First-principles data

YVSe4 (space group P-1) by DFT-HSE06 => computed band gap 1.76 eV
La2Co2Ga (space group Immm) by DFT-r2SCAN => net magnetic moment 0.49 μB per atom